Simulation summary

Formula & Space group & Theory & Result \\
\hline
ilmenite-type magnesium metastannate & - & HSE06 hybrid DFT & conventional cell volume (hexagonal axes) 337.5 Å³; number of formula units Z 6; volume per atom 11.25 Å³ \\
Ga1 Sr6 Zn1 & Cmmm & DFT-LDA & unit cell volume 579.0 Å³; number of atoms in the cell 16 \\
γ-lithium aluminate & - & HSE06 hybrid DFT & cell volume V (16 atoms) 166.2 Å³ \\
Fe1 Mn4 Ni4 Pt1 & P4mm & HISS & volume of the conventional unit cell (10 atoms) 133.7 Å³ \\
ilmenite-type zinc metastannate & R-3 & MACE-MPA-0 (machine-learned potential) & conventional cell volume (hexagonal axes) 356.7 Å³; number of formula units Z 6 \\
Hf1 Se2 Te2 Zr1 & P2/m & rev-vdW-DF2 & cell volume (6 atoms) 169.7 Å³ \\
Ru1 Si2 & Fm-3m & rVV10 & unit-cell volume 188.3 Å³; number of formula units Z 4; volume per atom 15.69 Å³ \\
La1 O6 Pt1 Sb1 & P-31c & r2SCAN meta-GGA & unit cell volume (Z = 2) 251.2 Å³; volume per atom 13.96 Å³ \\
TiMoC2 & R3m & DFT (PBEsol) & unit cell volume (hexagonal axes) 120.8 Å³; number of formula units Z 3; volume per atom 10.07 Å³ \\
Pb1 S2 Zn1 & Pmn2_1 & PET-OMAD-S (machine-learned potential) & cell volume 191.1 Å³; number of atoms in the cell 8 \\
Sr4N2FI & R-3m & DFT (PBEsol) & unit cell volume (hexagonal axes, Z = 3) 533.1 Å³ \\
Pd1 Yb1 Zn1 & Pnma & r2SCAN meta-GGA & unit cell volume 230.9 Å³; number of formula units Z 4; volume per atom 19.24 Å³ \\